Computed values

We ran r²SCAN with HSE06 band edges on N on Se's site in CuGaSeS (I212121) (in the growth that favours it most) and found that its formation energy at the VBM for charge state 0 is 2.61 eV and its formation energy at the VBM for charge state -1 is 2.67 eV.
We ran PET-OMat-S (machine-learned potential) on Ta5Cr (C2/m, no. 12) (-1% uniaxial strain along [001]) and found that its lowest zone-center optical phonon frequency (negative if imaginary) is 89.24 cm^-1.
When Ba3Hf2ZrO9 (Cmmm, no. 65) is calculated with SevenNet-l3i5 (machine-learned potential), the heat of formation is -3.33 eV atom⁻¹.
We ran r2SCAN on Ag4ZrS4 (I-42m, no. 121) and found that its εs is 8.9.
We ran r2SCAN on CaY3Pt2 (Pmc21, no. 26) and found that its width of the hyperbolic region is 0.00 eV and its avg. Im ε_inter for λ from 800 to 2500 nm is 27.
When Sr2N2Cl (C2/c, no. 15) (-1% biaxial strain in the (001) plane) is calculated with PBEsol, the atomic volume is 19.0 A^3/atom.
We ran r²SCAN+rVV10 on CrO3 (Amm2, no. 38) and found that its hole effective mass along the b axis is 1.1 m_0, its hole eff. mass (c direction) is 2.6 m_0 and its mh* (∥ a) is 20 m_0.
When Cl on O's site in ZnSO4 (Pnma) (site 4c at 0.13 0.25 0.77) is calculated with HSE06 (remark: By its imaginary polar vibration the perfect crystal would distort at 0 K, and these numbers are for the undistorted form), the transition level ε(+/-) measured from the VBM is 3.32 eV and the transition level ε(+/-) measured down from the CBM is 2.91 eV.
We ran PET-MAD-S 1.6 (machine-learned potential) on Zn2SnTe2Se2 (P2, no. 3) (at 2 GPa) and found that its atomic volume is 27.6 A^3/atom.
We ran r2SCAN on Mg5Pd6Al (Immm, no. 71) and found that its ε2^inter(0.5 eV) is 46, its ε2^inter(0.75 eV) is 14, its ε2^inter(1 eV) is 6.7, its ε2^inter(1.25 eV) is 4.5, its ε2^inter(1.5 eV) is 3.8 and its ε2^inter(2 eV) is 5.8.
We ran r2SCAN on LaYMo2Si2C (Cm, no. 8) and found that its elastic tensor component C11 is 238 GPa, its elastic tensor component C12 is 118 GPa, its elastic tensor component C13 is 74.4 GPa, its elastic tensor component C22 is 180 GPa, its elastic tensor component C23 is 85.9 GPa and its elastic tensor component C33 is 217 GPa.
When LaSc5Ru6 (Immm) is calculated with r2SCAN, the electric field gradient Vzz at La is 3.75 ×10²¹ V/m², the La quadrupolar asymmetry parameter ηQ is 0.12, the abs(CQ) for La is 18.7 MHz and the frequency of the uppermost La NQR line is 4.00 MHz.
When MnGaRuO6 (P42nm, no. 102) is calculated with HSE06, the maximum absolute local magnetic moment on Mn (atomic-sphere integration) is 2.59 Bohr magnetons, the maximum absolute local magnetic moment on Ru (atomic-sphere integration) is 1.61 Bohr magnetons and the maximum absolute local magnetic moment on O (atomic-sphere integration) is 0.15 Bohr magnetons.
When Ac6TcO12 (R-3, no. 148) is calculated with r2SCAN, the theoretical band-gap energy is 0.28 eV.
When Y2MgCu3Ge4 (P-4m2, no. 115) is calculated with r2SCAN, the atomic volume is 17.7 A^3/atom.
We ran r²SCAN + SOC on holes in La3Ga5HfO14 (P321) and found that its thermoelectric power at 300 K and a carrier density of 1e+18 cm⁻³ is 747 μV/K, its thermoelectric power at 300 K and a carrier density of 1e+19 cm⁻³ is 549 μV/K, its thermoelectric power at 300 K and a carrier density of 1e+20 cm⁻³ is 351 μV/K and its thermoelectric power at 300 K and a carrier density of 1e+21 cm⁻³ is 155 μV/K.